First-principles data

With r²SCAN, we obtain for a (100)-oriented rock-salt titanium nitride surface a surface energy per unit area of 1.52 J/m^2. With rev-vdW-DF2, we obtain for Hf4WSe8Te2 (P3m1) a calculated band gap of 0.00 eV. With r2SCAN+rVV10, we obtain for barium cyanamide (Pnma) a mean atomic volume of 19.2 Å³/atom. With HSE, we obtain for W substituting for Re (W_Re) in lithium barium rhenium nitride LiBa2ReN4 (P21/m) (12.5% W doping) a unit-cell edge length a of 6.530 Å, a b of 5.995 Å, a c of 7.525 Å, a mean dopant–neighbour distance over the 4 closest atoms of 1.863 Å and a relative change in mean atomic volume of 0.430 %. Calculations on intermetallic Y3Fe8Co (R-3m) with r²SCAN yield an Y 4d partial density of states at the Fermi level per eV per Y atom of 0.32, a Fe 3d partial density of states at the Fermi level per eV per Fe atom of 0.40 and a Co 3d partial density of states at the Fermi level per eV per Co atom of 0.18. With MACE-MPA-0 (machine-learned potential), we obtain for Na2AgAsSeS3 (Cm) a formation enthalpy of -0.49 eV atom⁻¹. Calculations on intermetallic Zr3Sc3Ru2Pd4 (I4/mmm) with GGA-PBEsol (remark: without LO-TO splitting) yield a maximum zone-center phonon frequency (no LO-TO splitting) of 261 cm^-1. With r2SCAN+rVV10 with HSE06 band edges, we obtain for a Tl-on-S antisite (Tl_S) in Tl2SiS3 (P-1) (Wyckoff 2i, at 0.13 0.51 0.23 in direct coordinates) (remark: further charges may be stable) a number of unpaired electrons per defect of charge +3 of 0.00, a number of unpaired electrons per defect of charge +2 of 1, a number of unpaired electrons per defect of charge +1 of 0.00, a number of unpaired electrons per defect of charge 0 of 1, a number of unpaired electrons per defect of charge -1 of 0.00 and a number of unpaired electrons per defect of charge -2 of 1.